Computed values

Sc2CoSi [Amm2] / r2SCAN / antiferromagnetic transition temperature: 331 K / magnetic ordering temperature in the mean-field approximation: 455 K / Weiss temperature: 342 K
Mg₃GaN [Pm-3m] / PET-OMAD-S (machine-learned potential) / polycrystalline shear modulus in the Voigt-Reuss-Hill approximation: 45.49 GPa / VRH Young's modulus: 113.0 GPa / elastic stiffness c11: 118.2 GPa / elastic stiffness c12: 50.30 GPa / elastic stiffness c44: 55.34 GPa / Poisson's ratio νH in the Hill approximation: 0.242
Ba₂TeF₂ [P-3m1] / r2SCAN / net spin moment: 0.00 Bohr magnetons per atom
V₂RhGe [P2₁/m] / r2SCAN / (ρλ)_max (worst transport axis): 18.0 ×10⁻¹⁶ Ω m² / spin polarization of the current: -26 %
Ca₃CuZn₈ [R3m] / r2SCAN / ⟨q_Bader⟩(Ca): 1.30 e / ⟨q_Bader⟩(Cu): -0.27 e / ⟨q_Bader⟩(Zn): -0.45 e
Hf₄InGaN₂ [P-6m2] / r2SCAN / density of electronic states g(E) within roughly 0.2 eV on either side of the Fermi level: 0.284 states/eV per atom
Y₃Ni₇Al₂ [R-3m] / r2SCAN / electric field gradient Vzz at Al: -2.28 ×10²¹ V/m² / quadrupole asymmetry parameter for aluminum: 0.00 / absolute value of the nuclear quadrupole coupling constant of aluminum: 8.09 MHz / highest ν_NQR(Al): 2.43 MHz
Pt12AuSb3 [P4/mmm] / r2SCAN / absorption cross section per unit volume of a small sphere in water from 400 to 700 nm: 9.6 μm²/μm³ / absorption cross section per unit volume of a small sphere in water from 700 to 1350 nm: 2.9 μm²/μm³
4H-SiC(0001) covered by NiZn / r2SCAN / specific interfacial energy: 1.36 J/m²
MgPdAu₆ [P-6m2] / r2SCAN / reflectance at 450 nm: 54 % / reflectance at 550 nm: 61 % / reflectance at 633 nm: 68 % / reflectance at 650 nm: 69 %
SbO(AsO₄) [P2₁2₁2₁] / HSE06 / high-frequency dielectric constant: 2.96 / lowest zone-centre optical mode frequency: 33 cm-1 / highest Γ-point phonon frequency including LO–TO splitting: 990 cm-1
CrAu₃ [I4/mmm] / r2SCAN / N(EF): 0.19 per eV per atom
Pd₂ZrTe₄ [Cmcm] / r2SCAN / ⟨q_Bader⟩(Pd): -0.09 e / ⟨q_Bader⟩(Zr): 1.68 e / ⟨q_Bader⟩(Te): -0.37 e
Sr2NF [I41/amd] / r2SCAN / convex hull distance ΔE_hull: 17 meV/atom / crystal binding energy relative to isolated atoms: 4.37 eV atom⁻¹ / crystal density: 4.57 g cm⁻³
perovskite potassium trifluorozincate [Pm-3m], conduction-band electrons / HSE06 + spin-orbit coupling / thermoelectric power at 600 K and a carrier density of 1e+18 cm⁻³: -483 μV/K / thermoelectric power at 600 K and a carrier density of 1e+19 cm⁻³: -288 μV/K / thermoelectric power at 600 K and a carrier density of 1e+20 cm⁻³: -116 μV/K
Gd₃TaO₇ [P-1] / r2SCAN / 2p-projected electron count per O site in the occupied bands: 4.9 / occupied O 2p band centre relative to the VBM: -2.13 eV